DFT results

Q: What does PBEsol give for Ti<sub>3</sub>Ni<sub>2</sub>N<sub>3</sub> (space group I4/mmm)?
A: The net magnetic moment μ is 0.0 μB per atom.

Q: What does r2SCAN give for GaNi<sub>6</sub>Sb (space group P4/mmm)?
A: The net magnetic moment μ is 0.0 μB per atom.

Q: What does r2SCAN give for W<sub>9</sub>Nb (space group Cmmm)?
A: The net magnetic moment μ is 0.0 μB per atom.

Q: What does r²SCAN+U+rVV10 give for Cs3VBr6 (space group R-3c)?
A: The net magnetic moment μ is 0.2 μB per atom.

Task: estimate the r2SCAN result for LaH2 (space group Pnma).
Answer: net magnetic moment μ 0.0 μB per atom

Task: estimate the r2SCAN result for AlIrO4 (space group I41md).
Answer: net magnetic moment μ 0.0 μB per atom

Task: estimate the HSE06+D3 result for GaTeBr (space group Pmn2<sub>1</sub>).
Answer: net magnetic moment μ 0.0 μB per atom

Task: estimate the r2SCAN result for AlMoV<sub>2</sub> (space group P4/mmm).
Answer: net magnetic moment μ 0.0 μB per atom

Task: estimate the TPSS result for AlMn (space group Pm-3m).
Answer: net magnetic moment μ 1.5 μB per atom

Q: What does r2SCAN give for Pt<sub>4</sub>Ni<sub>3</sub>Cr<sub>2</sub> (space group C2/m)?
A: The net magnetic moment μ is 0.0 μB per atom.

Q: What does r²SCAN+U give for Mo<sub>2</sub>InCaO<sub>8</sub> (space group I-4)?
A: The net magnetic moment μ is 0.0 μB per atom.

Task: estimate the r2SCAN result for CuTlF<sub>6</sub> (space group Fm-3m).
Answer: net magnetic moment μ 0.0 μB per atom